DFT results

Mn5O12V (C2/m) was studied in r2SCAN+U+rVV10, where its elastic constant (C44) equals 13.0 GPa, its elastic constant (C55) equals 12.0 GPa, its elastic constant (C66) equals 147 GPa, its elastic constant (C15) equals -5.5 GPa, its elastic constant (C25) equals 5.6 GPa and its elastic constant (C35) equals 0.1 GPa.